K2Tl3OsO6 (space group No. 12) by DFT-r2SCAN -> calculated energy gap including spin-orbit interaction 0.00 eV
TlAc3O3 (space group No. 12) by DFT-HSE06 -> calculated energy gap including spin-orbit interaction 0.00 eV
Tl2AgU2Se6 (space group No. 12) by r²SCAN+rVV10 -> calculated energy gap including spin-orbit interaction 0.00 eV
Hf2ZrSn (space group Cmcm) by DFT-r2SCAN -> calculated energy gap including spin-orbit interaction 0.00 eV
Mg4PtZn3 (space group No. 123) by DFT-r2SCAN -> calculated energy gap including spin-orbit interaction 0.00 eV
MgNiIr (space group No. 74) by DFT-r2SCAN -> calculated energy gap including spin-orbit interaction 0.00 eV
AgBi4Cu3W8O32 (space group No. 2) by DFT-HSE06 -> calculated energy gap including spin-orbit interaction 1.90 eV, theoretical density 7.95 g cm⁻³, ΔE vs. competing phases 30 meV atom⁻¹
Ba4Sn2O (space group No. 11) by DFT-r2SCAN -> calculated energy gap including spin-orbit interaction 0.00 eV
Rh2Ir7Pt (space group No. 2) by DFT-r2SCAN -> calculated energy gap including spin-orbit interaction 0.00 eV
ScMgInSn (space group Pmmm) by DFT-r2SCAN -> calculated energy gap including spin-orbit interaction 0.00 eV
Ti8GaSb2 (space group No. 12) by DFT-r2SCAN -> calculated energy gap including spin-orbit interaction 0.00 eV
Hf2ZrTaFe8 (space group P3m1) by DFT-r2SCAN -> calculated energy gap including spin-orbit interaction 0.00 eV
MgPtSn2 (space group No. 63) by DFT-r2SCAN -> calculated energy gap including spin-orbit interaction 0.00 eV